First-principles data

Within r2SCAN+rVV10, Al5BN6 [P-62m] is found to have a unit cell volume of 141.5 Å³ and a number of formula units Z of 1.
Pr3Sn [Pm-3m] was studied in r2SCAN, where its unit cell volume equals 124.4 Å³, its number of formula units Z equals 1 and its volume per atom equals 31.09 Å³.
Within r2SCAN, MgGa12 [Im-3] is found to have a unit cell volume (Z = 2) of 471.1 Å³.
Within HSE06, In3Al2P3Sb2 [Cm] is found to have a unit cell volume of 533.6 Å³, a number of formula units Z of 2 and a volume per atom of 26.68 Å³.